DFT results

Au15Ca2In2 (space group R-3m) was studied in DFT (r2SCAN), where its magnitude of e²qQ/h at the In site equals 191 MHz and its highest NQR transition frequency for In equals 31.9 MHz. PdPt14Zn (space group Amm2) was studied in DFT (r2SCAN), where its magnitude of e²qQ/h at the Zn site equals 2.97 MHz and its highest NQR transition frequency for Zn equals 0.868 MHz. Within DFT (r2SCAN), Sr2Zn4In3Ga (space group P-4m2) is found to have a magnitude of e²qQ/h at the Ga site of 18.6 MHz and a highest NQR transition frequency for Ga of 9.32 MHz. HfSiTa2 (space group Cmcm) was studied in DFT (r2SCAN), where its magnitude of e²qQ/h at the Ta site equals 1203 MHz, its highest NQR transition frequency for Ta equals 246 MHz, its zz component of the Si electric-field-gradient tensor in its principal axis system equals 0.86 ×10²¹ V/m² and its η of the EFG at Si equals 0.94. Within DFT (r2SCAN), NiPd6Ta (space group I4/mmm) is found to have a magnitude of e²qQ/h at the Ni site of 18.8 MHz and a highest NQR transition frequency for Ni of 9.38 MHz. Within DFT (r2SCAN), Cu2PdZn3 (space group P4/mmm) is found to have a magnitude of e²qQ/h at the Cu site of 1.91 MHz and a highest NQR transition frequency for Cu of 0.956 MHz. Within DFT (r2SCAN), GaPZr4 (space group P4/mcc) is found to have a magnitude of e²qQ/h at the Ga site of 25.6 MHz, a highest NQR transition frequency for Ga of 12.8 MHz, a zz component of the P electric-field-gradient tensor in its principal axis system of 7.81 ×10²¹ V/m² and a η of the EFG at P of 0.00. Within r2SCAN+U, Sr2Cu3O4Cl2 (space group I4/mmm) is found to have a magnitude of e²qQ/h at the O site of 4.66 MHz, a highest NQR transition frequency for O of 1.29 MHz, a zz component of the Cl electric-field-gradient tensor in its principal axis system of -0.37 ×10²¹ V/m², a η of the EFG at Cl of 0.00, a magnitude of e²qQ/h at the Cl site of 0.737 MHz and a highest NQR transition frequency for Cl of 0.368 MHz.